Simulation summary

* TiNb10 [C2/m]: r2SCAN+D3(BJ)-ATM cell volume 390.4 Å³, number of formula units Z 2
* TiNbSrBaO6 [#129]: PBEsol unit cell volume 254.8 Å³, number of atoms in the cell 20
* TiF [#166]: HSE06+D3(BJ) unit cell volume (hexagonal axes, Z = 6) 149.5 Å³, volume per atom 12.46 Å³
* InNa2SbBr6 [#146]: r2SCAN volume of the unit cell (hexagonal axes) 1005 Å³, number of formula units Z 3, volume per atom 33.49 Å³
* YAlCO [R-3m]: SCAN+rVV10 unit cell volume (hexagonal axes, Z = 6) 318.1 Å³
* B2 RuSi: PBE cell volume 25.29 Å³, number of atoms in the cell 2
* WTi [#129]: PBEsol volume of the conventional unit cell 63.67 Å³, number of atoms in the cell 4, volume per atom 15.92 Å³
* Os [P63/mmc]: PBE volume of the conventional unit cell 28.44 Å³, number of atoms in the cell 2
* TiZr3S8 [#215]: PBEsol unit-cell volume 234.4 Å³, number of formula units Z 1, volume per atom 19.53 Å³
* Cr2WTa [#225]: SOGGA cell volume V (Z = 4) 220.7 Å³, volume per atom 13.79 Å³
* rock-salt PbSe [Fm-3m]: PBE unit-cell volume (8 atoms) 239.3 Å³
* Dy2SeSCl2 [#25]: vdW-DF3-opt2 unit cell volume (6 atoms) 162.8 Å³
* Ba3CaP4As4 [Cm]: PBEsol cell volume V 599.6 Å³, number of formula units Z 2
* ordered In0.5Ga0.5Sb0.5As0.5 [#25]: PET-OMat-S (machine-learned potential) unit cell volume (12 atoms) 358.0 Å³
* Au2Ta3 [#139]: HSE06 unit-cell volume (Z = 2) 175.4 Å³
* α-Sr2VO4 [I4/mmm]: r2SCAN+U+rVV10 conventional cell volume 185.6 Å³, number of atoms in the cell 14, volume per atom 13.26 Å³
* CdCu2SiSeS3 [#8]: r2SCAN volume of the unit cell (16 atoms) 317.3 Å³
* Al4CoY2Ge2 [#139]: r2SCAN unit cell volume (Z = 2) 329.0 Å³
* Al6Zn2Cu3Li2NaS14 [#21]: HSE06 unit cell volume (56 atoms) 1102 Å³
* Ga2ScLa [#123]: LDA cell volume V (4 atoms) 83.71 Å³, volume per atom 20.93 Å³
* antifluorite Li2Se [Fm-3m]: r2SCAN volume of the unit cell 214.4 Å³, number of atoms in the cell 12, volume per atom 17.87 Å³
* Cs3Sb2Br9 [#164]: HSE06+D3 cell volume V 506.0 Å³, number of formula units Z 1
* Mg4SiGe [#123]: revTPSS volume of the unit cell 128.6 Å³, number of formula units Z 1, volume per atom 21.44 Å³
* Al2Se3 [Imm2]: r2SCAN+rVV10 unit cell volume 247.7 Å³, number of atoms in the cell 10